First-principles data

With r2SCAN+D3(BJ), we obtain for C4H6As10 in P2_1/c a minimum first-shell coordination distance d_min of As of 1.510 Å and a longest As bond length in the first coordination shell of 1.936 Å.